orthorhombic Li₂TlCl₃ (lithium thallium chloride) (Immm), (010) slab, 5.1 Å thick film by GGA-PBEsol -> γ_surf 0.11 J m-2
SrSiO3 (Pm-3m) by DD-r²SCANH -> calculated largest energy gap near the Fermi level 6.300 eV, calculated HOMO-LUMO energy gap ΔE_HL 6.300 eV
tetragonal In₅SiS₄ (I4/m) by PET-OMAD-S (machine-learned potential) -> Hill shear modulus 29.04 GPa, E_VRH 75.18 GPa, C11 112.1 GPa, C12 40.42 GPa, C13 32.55 GPa, C33 113.4 GPa
tetragonal intermetallic CoNi₅ (P4/mmm) by HSEsol -> average DOS within approximately ±0.2 eV of the Fermi level 0.403 states/eV per atom, spin polarisation of the electronic states near the Fermi level -53.94 %, maximum spin magnetic moment on a single atom 2.163 μB
film of Nb₂AlC(0001) (P6₃/mmc) on Cu(111) (Fm-3m), fit 2 by r²SCAN+rVV10 -> work per unit area to separate the interface into two free surfaces 4.28 J m-2, minimum interfacial distance 2.54 Å, Φ(film) − Φ(substrate) -0.148 eV
orthorhombic CsTlBr₄ (cesium thallium bromide) (P2₁2₁2₁) by r²SCAN (remark: signs depend on the cell's orientation) -> NLO coefficient d14 -6.00 pm/V
tetragonal Rb₂HgO₂ (rubidium mercury oxide) (I4/mmm), valence-band holes by r²SCAN+SOC -> thermoelectric power at 600 K and a carrier density of 1e+18 cm⁻³ 803 uV/K, thermoelectric power at 600 K and a carrier density of 1e+19 cm⁻³ 605 uV/K, thermoelectric power at 600 K and a carrier density of 1e+20 cm⁻³ 409 uV/K, thermoelectric power at 600 K and a carrier density of 1e+21 cm⁻³ 225 uV/K
orthorhombic TaGe₉ (tantalum germanide) (Cmmm) by r²SCAN -> total magnetic moment per atom 0.00 μB/atom
Sr6Bi2PN (P21/c) by r²SCAN+rVV10 -> calculated smallest direct gap including spin–orbit coupling (SOC) 0.74 eV
monoclinic Ba₂In₂Bi₂P (barium indium bismuth phosphide) (C2/m) by r²SCAN+rVV10 -> ε_1 at 633 nm 1.6, imaginary dielectric function ε_2(633 nm) 9.7
cubic intermetallic LiY₂Ir (Fm-3m) by r²SCAN -> Fermi-level density of states g(E_F) in the presence of SOC 0.49 per eV per atom, cohesive energy including spin-orbit coupling 4.62 eV atom⁻¹
trigonal ordered TaTe₁.₅Se₀.₅ (P-3m1) by HSEsol -> calculated bandgap 0.00 eV
CaHOF (R3m), +0.8% biaxial strain in the (0001) plane by DD-r²SCANH -> calculated bandgap 9.54 eV
cubic intermetallic Pd₃In₈Ga (Pm-3m) by r²SCAN -> shear modulus G 27.2 GPa, E-modulus 72.8 GPa, Poisson's ratio 0.34, mass per unit volume 8.11 g/cm^3, bulk modulus 75.9 GPa, Ranganathan–Ostoja-Starzewski anisotropy index 0.06
tetragonal Lu₅In₃O (lutetium indium oxide) (I4/mcm) by r²SCAN -> Lu 5d partial density of states at the Fermi level per eV per Lu atom 0.32, Lu 4f partial density of states at the Fermi level per eV per Lu atom 0.001, In 5s partial density of states at the Fermi level per eV per In atom 0.005, In 5p partial density of states at the Fermi level per eV per In atom 0.12, O 2p partial density of states at the Fermi level per eV per O atom 0.023
orthorhombic CsTmZnSe₃ (cesium thulium zinc selenide) (Cmcm), Ni-for-Zn substitution by r²SCAN+rVV10 with HSE06 band edges -> E_ZPL (electron capture, initial charge 0) 1.55 eV, relaxation energy E_rel (electron capture, initial charge 0) 0.40 eV, mean phonon energy E_ph for capture of an electron by the 0 charge state 18 meV, Huang–Rhys factor S (lower bound, electron capture, q = 0) 21.9, classical electron capture barrier for charge state 0 0.83 eV, free-to-bound emission peak (radiative electron capture, initial q = 0) 1.15 eV
tetragonal Sr₂Fe₂OSe₂F₂ (I4/mmm), (101)-layered antiferromagnetic order by HSE -> total magnetic moment per atom 0.00 μB/atom
La6CoRh2Pd (R3) by r²SCAN -> interband contribution to ε_2 at 3 eV 14, interband contribution to ε_2 at 5 eV 5.9
tetragonal CeAlGeO (P4/nmm) by r²SCAN -> on-site magnetic moment m_Ce 0.87 μB
orthorhombic HfMn₂AsP (Pmmn), superlattice period 2 + 2 by r²SCAN -> formation enthalpy -0.41 eV atom⁻¹
tetragonal intermetallic ScCuAg₂ (I-4m2) by r²SCAN -> shear modulus G 38.0 GPa, E-modulus 102 GPa, Poisson's ratio 0.34, mass per unit volume 8.05 g/cm^3, bulk modulus 105 GPa, Ranganathan–Ostoja-Starzewski anisotropy index 1.5
tetragonal Sr₃Nb₂O₇ (strontium niobium oxide) (I4/mmm), neutral O vacancy (site 1 of 3), pure-element reservoirs, 24-atom supercell by BEEF-vdW (remark: doubtful: it includes the strain energy of another functional's geometry) -> energy of formation 6.47 eV
BiAuO3 (Pnma) by r²SCAN+rVV10 -> K/μ 2.21, longitudinal sound velocity v_L 3.21 km/s, transverse speed of sound 1.71 km/s, mean sound velocity v_m 1.91 km/s, T_D 233 K, minimum lattice contribution to the thermal conductivity 0.62 W/(m·K)
rhombohedral LaGaTe₂ (lanthanum gallium telluride) (R-3m) by r²SCAN+rVV10 -> density of states effective mass for electrons 1.4 mₑ, effective density of states in the conduction band at 300 K 4.1e+19 per cm³, energy separation between the two lowest conduction bands 0.89 eV, hole effective mass 0.23 mₑ, m_dh* 0.22 mₑ, effective valence band density of states (300 K) 2.7e+18 per cm³
MgSnPBi (I212121) by GGA-PBEsol (remark: without LO-TO splitting) -> top zone-centre optical mode 340 cm⁻¹
hexagonal intermetallic BaAu₂In (P6₃/mmc) by r²SCAN -> interband contribution to ε_2 at 3 eV 5.1, interband contribution to ε_2 at 5 eV 5.1
rhombohedral CsLaTe₂ (cesium lanthanum telluride) (R-3m), temperature: 600, bands: hse06, doping: 21 by r²SCAN's bands fitted to HSE06's (with spin-orbit coupling) -> band gap E_g used in the calculation (HSE06 including spin–orbit interaction, overlap counted as negative) 1.91 eV
cubic intermetallic Ni₂PdSn (Fm-3m) by r²SCAN -> formation enthalpy -0.18 eV atom⁻¹
film of Sb(0001) (R-3m) on LaSeF(0001) (P6₃/mmc) by r²SCAN+rVV10 (remark: this method failed a lab check: work of separation) -> work per unit area to separate the interface into two free surfaces 0.42 J m-2
monoclinic ordered Mg₀.₁₂₅Zn₀.₈₇₅O (Cm), Li-for-Mg substitution by DD-RSH-CAM (remark: further charges may be stable) -> (0/-) acceptor level above the valence band 1.54 eV, (0/-) acceptor level below the conduction band 2.83 eV
LuNiP (P63/mmc) by r²SCAN -> absorption cross section per unit volume of a small sphere in water from 400 to 700 nm 21 μm²/μm³, absorption cross section per unit volume of a small sphere in water from 700 to 1350 nm 7.8 μm²/μm³
PbHgF6 (R-3) by r²SCAN shifted to the HSE06 gap -> n_o(589 nm) 1.68, index of refraction for c-polarized light (589 nm) 1.72